Simulation summary

Q: What does HISS give for tetragonal Ga$_7$As$_6$N [I$\bar{4}$m2]?
A: The calculated band gap is 1.25 eV.